## orthorhombic lithium superoxide
r²SCAN, from the elastic constants results
longitudinal elastic wave velocity of the polycrystalline aggregate: 6.61 km/s
polycrystalline shear wave velocity v_s: 3.99 km/s
elastic Debye temperature: 618 K

## orthorhombic Ag4 Bi2 O5 (Pnna)
r²SCAN, from the elastic constants results
longitudinal elastic wave velocity of the polycrystalline aggregate: 2.79 km/s
polycrystalline shear wave velocity v_s: 1.47 km/s
elastic Debye temperature: 189 K

## monoclinic Al2 Ge2 O7 (C2/c)
r²SCAN, from the elastic constants results
longitudinal elastic wave velocity of the polycrystalline aggregate: 7.17 km/s
polycrystalline shear wave velocity v_s: 4.06 km/s
elastic Debye temperature: 591 K